First-principles data

DFT (PBEsol) run on monoclinic ordered Sn0.1Si0.7Ge0.2 (#8) finished: bulk modulus B = 81 GPa